Simulation summary

r2SCAN gives Pd$_2$Pt$_3$Zn$_3$ (space group Immm) a volume of 14.4 Å³/atom.
PBEsol gives Hg$_3$Be$_4$S$_3$Te$_4$ (space group R3m) a volume of 23.3 Å³/atom.
PET-MAD-S 1.6 (machine-learned potential) gives K$_2$NaIrH$_6$ (space group Fm$\bar{3}$m) a volume of 13.0 Å³/atom.
r2SCAN gives Sc$_2$MgC (space group R$\bar{3}$m) a volume of 19.3 Å³/atom.